First-principles data

formula; space group; method; volume of the conventional unit cell (28 atoms) [Å³]; volume per atom [Å³]
V3As2O9; P4bm; r2SCAN+U; 356.7; 12.74